First-principles data

* GaPtNb (space group F-43m, no. 216): SCAN me* 0.17 m0
* SiH (space group P-3m1, no. 164), absolute temperature 300 K: r²SCAN+rVV10 frequency at which the normalised accumulated lattice thermal conductivity for 100 nm crystallites reaches 50% 112 cm⁻¹
* Cr2MgSe4 (space group Fd-3m, no. 227): Boltzmann equation in r²SCAN (remark: without scattering by spins) κL anisotropy (max/min) at room temperature from the r²SCAN phonon BTE 1.00, r2SCAN BTE phonon thermal conductivity κph in the direction of poorest heat conduction at room temperature 13.01 W m⁻¹ K⁻¹, κl,avg at room temperature (r²SCAN) 13.01 W m⁻¹ K⁻¹
* alpha-AlF3 (space group R-3c), interstitial Fe: r²SCAN with HSE06 band edges emission linewidth at room temperature for hole capture by the +1 charge state 0.79 eV
* Sn4SrNa2 (space group C2/c, no. 15): DFT (r2SCAN) Vzz(Na) 0.48 ×10²¹ V/m², sodium electric field gradient (EFG) asymmetry parameter 0.77, modulus of the sodium nuclear quadrupole coupling e²Qq/h 1.20 MHz, position of the highest-frequency peak in the sodium NQR spectrum 0.656 MHz, Vzz(Sr) -1.07 ×10²¹ V/m², strontium electric field gradient (EFG) asymmetry parameter 0.61
* VMg6O8 (space group Fm-3m, no. 225): r²SCAN+U average Bader volume of Mg 4.5 Å3, average Bader volume of V 6.5 Å3, average Bader volume of O 14.3 Å3
* Ti2MgO5 (space group C2/c, no. 15): DFT (r2SCAN) mean phonon frequency ⟨ω⟩ for Mg atoms 320 cm⁻¹, mean phonon frequency ⟨ω⟩ for Ti atoms 314 cm⁻¹, mean phonon frequency ⟨ω⟩ for O atoms 448 cm⁻¹
* Ca3SO6 (space group R-3): MACE-MPA-0 (machine-learned potential) G_Hill 62.00 GPa, isotropic Young's modulus in the Voigt–Reuss–Hill (VRH) scheme 160.1 GPa, C11 227.6 GPa, C12 81.82 GPa, C13 75.49 GPa, C33 230.7 GPa